Simulation summary

| crystal | space group | method | result |
|---|---|---|---|
| rhombohedral Li5NCl2 | R-3m, No. 166 | r2SCAN+D4 | cell volume (hexagonal axes, 24 atoms) 320.9 Å³; volume per atom 13.37 Å³ |
| orthorhombic MoW3C4 | Pmm2, No. 25 | BEEF-vdW | cell volume 84.21 Å³; number of formula units Z 1 |
| Zr2InN | R-3m | HSE06 | cell volume (hexagonal axes) 207.5 Å³; number of formula units Z 3 |
| hexagonal ordered Sn0.5Ge0.5 | P63mc, No. 186 | r2SCAN | cell volume (4 atoms) 115.1 Å³ |